Calculated properties

YAg(110) (Pm3̄m)/InSe(0001) (P6̄m2) interface | r²SCAN+rVV10 | shortest interfacial contact distance: 2.66 angstrom | interface dipole: -1.92 eV
C(110) (Fd3̄m)/InSe(0001) (P6̄m2) interface | r²SCAN+rVV10 | shortest interfacial contact distance: 3.11 angstrom
RhTe(101̄0) (P6₃/mmc)/KMgF₃(110) (Pm3̄m) interface | r²SCAN+rVV10 | shortest interfacial contact distance: 3.23 angstrom | interface dipole: -0.51 eV
P4/mmm NbIr(101) on I41md NbP(001), fit 2 | r²SCAN+rVV10 | shortest interfacial contact distance: 2.63 angstrom
ZrGe(010) (Pnma)/MgPdF₆(011̄2) (R3̄) interface | r²SCAN+rVV10 | shortest interfacial contact distance: 1.91 angstrom | interface dipole: -4.36 eV
Fm-3m SrF2(110) on P41212 SiO2(100), fit 2 | r²SCAN+rVV10 | shortest interfacial contact distance: 1.61 angstrom
Tm(101̄0) (P6₃/mmc)/BaMoO₄(101) (I4₁/a) interface | r²SCAN+rVV10 | shortest interfacial contact distance: 2.10 angstrom | interface dipole: 1.89 eV
TiC(100) (Fm3̄m)/CdS(101̄0) (P6₃mc) interface | r²SCAN+rVV10 | shortest interfacial contact distance: 2.42 angstrom | interface dipole: -0.922 eV
FeCo(110) (Pm3̄m)/BN(110) (F4̄3m) interface | r²SCAN+rVV10 | shortest interfacial contact distance: 2.03 angstrom | interface dipole: -0.214 eV
Y₂C(101̄4) (R3̄m)/GeAsSe(001) (Pnna) interface | r²SCAN+rVV10 | shortest interfacial contact distance: 2.74 angstrom | interface dipole: -2.43 eV
Ba₂Nb₅O₉(001) (P4/mmm)/SnSe(010) (Cmcm) interface | r²SCAN+rVV10 | shortest interfacial contact distance: 2.80 angstrom | interface dipole: -0.341 eV
C2/m CuAl(001) on F-43m BeTe(100) | r²SCAN+rVV10 | shortest interfacial contact distance: 2.25 angstrom | interface dipole: -0.872 eV